Simulation summary

With r²SCAN+SOC, we obtain for Zn6O(BO3)3(OH) (R3c, No. 161) a valence spin splitting of 4 meV and a conduction spin splitting of 0.00 meV.